Calculated properties

r2SCAN0 run on PtTe (platinum telluride) in R-3m finished: cell volume V (hexagonal axes, 12 atoms) = 275.9 Å³, volume per atom = 22.99 Å³
DFT-LDA run on bcc K finished: cell volume V (2 atoms) = 117.2 Å³
GGA-PBEsol run on Cu2NiAg intermetallic in R3m finished: cell volume V (hexagonal axes) = 150.4 Å³, number of atoms in the cell = 12
PET-OMat-S (machine-learned potential) run on W4Cr in R-3m finished: cell volume V (hexagonal axes) = 230.3 Å³, number of formula units Z = 3, volume per atom = 15.35 Å³